formula & symmetry & functional & remark & highest polar LO phonon frequency [cm-1] \\
\hline
cobalt(II) fluoride & No. 136 & r2SCAN+U and HSE06 & - & 533 \\
Al$_{2}$AsP & No. 122 & DFT (r2SCAN) & - & 468 \\
Cd3Te2Se & Cc & r2SCAN and r2SCAN+rVV10 & - & 191 \\
rhombohedral Ba$_{2}$BiTaO$_{6}$ & - & DFT (r2SCAN) & - & 641 \\
manganese dioxide & No. 84 & r2SCAN+U and HSE06 & - & 800 \\
Cs2PuO2Cl4 & C2/m & r2SCAN+rVV10 and HSE06 & - & 964 \\
BaIn$_{2}$Te$_{4}$ & No. 125 & r2SCAN and r2SCAN+rVV10 & - & 195 \\
MnAs$_{2}$O$_{6}$ & No. 162 & r2SCAN+U and HSE06 & - & 778 \\
CaCuAs & P63/mmc & DFT (r2SCAN) & - & 243 \\
AgFeP$_{2}$O$_{7}$ & No. 14 & r2SCAN+U and HSE06 & - & 1245 \\
Na5ReO6 & C2/m & DFT (r2SCAN) & - & 730 \\
BaTi$_{3}$(BO$_{3}$)$_{4}$ & No. 5 & r2SCAN+U and HSE06 & - & 1460 \\
CuNbO$_{3}$F & No. 2 & r2SCAN and HSE06 & - & 1019 \\
Rb2Zn3S4 & Ibam & DFT (r2SCAN) & - & 330 \\
silica & No. 12 & DFT (r2SCAN) & has imaginary modes & 1261 \\
RbScCr$_{2}$O$_{8}$ & No. 12 & DFT (r2SCAN) & - & 1040 \\
AgMnPdO$_{4}$ & No. 74 & r2SCAN+U and HSE06 & - & 604 \\
HfTiS$_{4}$ & No. 12 & r2SCAN and r2SCAN+rVV10 & - & 363 \\
BaLaAuTeSe$_{2}$ & No. 63 & r2SCAN and r2SCAN+rVV10 & - & 181 \\
YAgS2 & P3m1 & DFT (r2SCAN) & - & 342 \\
disilicon dinitride oxide & No. 36 & DFT (r2SCAN) & - & 1228 \\
AsPO$_{5}$ & No. 15 & DFT (r2SCAN) & - & 1203 \\
Ba$_{2}$CaAl$_{2}$As$_{4}$ & No. 12 & r2SCAN and r2SCAN+rVV10 & - & 388 \\
Tl2O & R-3m & r2SCAN and r2SCAN+rVV10 & - & 389 \\
CaMn$_{2}$PN & No. 63 & r2SCAN and HSE06 & - & 809 \\
BiFe$_{2}$ScO$_{6}$ & No. 146 & r2SCAN+U and HSE06 & - & 659 \\
Ca5SnTe6 & C2/m & r2SCAN and r2SCAN+rVV10 & - & 221 \\
CsBeF$_{3}$ & No. 62 & DFT (r2SCAN) & - & 994 \\
BaGeN$_{2}$ & No. 64 & DFT (r2SCAN) & - & 880 \\
SrAu$_{2}$(SO$_{4}$)$_{4}$ & No. 15 & DFT (r2SCAN) & - & 1374 \\
Ba$_{6}$Y$_{2}$Fe$_{4}$O$_{15}$ & No. 13 & r2SCAN+U and HSE06 & - & 785 \\
BaAg2GeTeS3 & P1 & r2SCAN and r2SCAN+rVV10 & - & 404 \\